Simulation summary

Compound & Space group & Functional & Result \\
\hline
YAgAl3 & I-4m2 & r²SCAN & interband ε2 (3 eV) 22; interband ε2 (5 eV) 6.5 \\
tetragonal Ta$_{3}$W$_{2}$Mo & P4/mmm & r²SCAN & interband ε2 (3 eV) 18; interband ε2 (5 eV) 21 \\
TaPd2Cu & Pmmn & r²SCAN & interband ε2 (0.5 eV) 28; interband ε2 (0.75 eV) 21; interband ε2 (1 eV) 21; interband ε2 (1.25 eV) 21; interband ε2 (1.5 eV) 21; interband ε2 (2 eV) 26 \\
tetragonal Pd$_{4}$Au$_{3}$Bi & I4/mmm & r²SCAN & interband ε2 (3 eV) 10; interband ε2 (5 eV) 6.9 \\
cubic ScRhIrAl & F$\bar{4}$3m & r²SCAN & interband ε2 (0.5 eV) 68; interband ε2 (0.75 eV) 61; interband ε2 (1 eV) 48; interband ε2 (1.25 eV) 39; interband ε2 (1.5 eV) 32; interband ε2 (2 eV) 16 \\
orthorhombic PdCuAl$_{3}$ & Cmc2$_{1}$ & r²SCAN & interband ε2 (0.5 eV) 58; interband ε2 (0.75 eV) 50; interband ε2 (1 eV) 66; interband ε2 (1.25 eV) 54; interband ε2 (1.5 eV) 36; interband ε2 (2 eV) 34 \\
orthorhombic TaV$_{3}$C & Pnma & r²SCAN & interband ε2 (0.5 eV) 72; interband ε2 (0.75 eV) 46; interband ε2 (1 eV) 41; interband ε2 (1.25 eV) 37; interband ε2 (1.5 eV) 32; interband ε2 (2 eV) 25 \\
monoclinic Ir$_{4}$Sn$_{3}$Si & Pm & r²SCAN & interband ε2 (0.5 eV) 33; interband ε2 (0.75 eV) 18; interband ε2 (1 eV) 20; interband ε2 (1.25 eV) 23; interband ε2 (1.5 eV) 22; interband ε2 (2 eV) 16 \\